Nb4V2C3, (10-10)-oriented slab, thickness ≈ 9 Å, indexed as {11-20} in the underlying hexagonal cell
functional: PBEsol+DMFT
electronic specific heat coefficient: 17.442 mJ/(mol K²)

niobium(IV) sulfide (NbS2) (space group P63mc)
functional: PBEsol+DMFT
electronic specific heat coefficient: 5.346 mJ/(mol K²)
measured: NbS2 (phase not stated): Sommerfeld coefficient = 10.71 mJ/(mol K²)

Co3Cu (space group Immm)
functional: PBEsol+DMFT
electronic specific heat coefficient: 102.04 mJ/(mol K²)

Ti3MoRu2 (space group P4/mmm)
functional: PBEsol+DMFT
electronic specific heat coefficient: 10.392 mJ/(mol K²)

Y2CoNi4Si3 (space group P-4m2)
functional: PBEsol+DMFT
electronic specific heat coefficient: 44.46 mJ/(mol K²)

TaRuPt4 (space group F-43m)
functional: PBEsol+DMFT
electronic specific heat coefficient: 28.146 mJ/(mol K²)

Mg3NbAu4 (space group P4/mmm)
functional: PBEsol+DMFT
electronic specific heat coefficient: 8.704 mJ/(mol K²)

FeIr2Ni (space group I-4m2)
functional: PBEsol+DMFT
electronic specific heat coefficient: 33.984 mJ/(mol K²)

Co2Pd3 (space group R-3m)
functional: PBEsol+DMFT
electronic specific heat coefficient: 114.45 mJ/(mol K²)

Ca2Ni (space group I4/mcm)
functional: PBEsol+DMFT
electronic specific heat coefficient: 4.344 mJ/(mol K²)

Ni3GaTe2 (space group P63/mmc)
functional: PBEsol+DMFT
electronic specific heat coefficient: 10.866 mJ/(mol K²)

MgCoAgIn (space group P-42m)
functional: PBEsol+DMFT
electronic specific heat coefficient: 21.448 mJ/(mol K²)

CoPt4Ni2Cu (space group P4mm)
functional: PBEsol+DMFT
electronic specific heat coefficient: 69.240 mJ/(mol K²)

PdAu3 (space group P63/mmc), (0001) surface, 9.4 Å film
functional: PBEsol+DMFT
electronic specific heat coefficient: 2.252 mJ/(mol K²)

ZrVCu2Ge4 (space group P4mm)
functional: PBEsol+DMFT
electronic specific heat coefficient: 6.216 mJ/(mol K²)

NiCuSn2 (space group P21/m)
functional: PBEsol+DMFT
electronic specific heat coefficient: 3.912 mJ/(mol K²)

NbCrC2 (space group P4/mmm)
functional: PBEsol+DMFT
electronic specific heat coefficient: 24.432 mJ/(mol K²)

MnFeCo6 (space group Cmmm)
functional: PBEsol+DMFT
electronic specific heat coefficient: 79.872 mJ/(mol K²)

In2ScTi5Ag4 (space group I4/mmm)
functional: PBEsol+DMFT
electronic specific heat coefficient: 64.34 mJ/(mol K²)

VSnS2Se2 (space group P-3m1), biaxial ε_∥ = +1%, (0001) plane
functional: PBEsol+DMFT
electronic specific heat coefficient: 30.318 mJ/(mol K²)

Ti4C2AsSe (space group P-6m2)
functional: PBEsol+DMFT
electronic specific heat coefficient: 8.944 mJ/(mol K²)

MAX-phase V2GaC
functional: PBEsol+DMFT
electronic specific heat coefficient: 6.524 mJ/(mol K²)

V3ZnN2 (space group P63/mmc)
functional: PBEsol+DMFT
electronic specific heat coefficient: 12.018 mJ/(mol K²)

CoNi4Cu3 (space group P2/m), biaxial ε_∥ = -1%, (001) plane
functional: PBEsol+DMFT
electronic specific heat coefficient: 102.00 mJ/(mol K²)

(110)-oriented Mg4RhNi surface (space group P4/mmm), 4.4 Å thick film
functional: PBEsol+DMFT
electronic specific heat coefficient: 9.570 mJ/(mol K²)

trinickel tetraselenide (Ni3Se4) (space group R-3m)
functional: PBEsol+DMFT
electronic specific heat coefficient: 8.813 mJ/(mol K²)

CoRu2 (space group Cmcm)
functional: PBEsol+DMFT
electronic specific heat coefficient: 12.252 mJ/(mol K²)

LaCoP (space group I41md), +1.6% (001) biaxial strain, out-of-plane dimension fixed
functional: PBEsol+DMFT
electronic specific heat coefficient: 12.714 mJ/(mol K²)

γ′-TiCo3
functional: PBEsol+DMFT
electronic specific heat coefficient: 25.388 mJ/(mol K²)

(110)-oriented Zr5Fe4Co surface (space group P4/mmm), 4.4 Å thick film
functional: PBEsol+DMFT
electronic specific heat coefficient: 82.90 mJ/(mol K²)

Co8NiAg (space group P3m1)
functional: PBEsol+DMFT
electronic specific heat coefficient: 146.3 mJ/(mol K²)

TiW2Re4 (space group I4mm)
functional: PBEsol+DMFT
electronic specific heat coefficient: 13.671 mJ/(mol K²)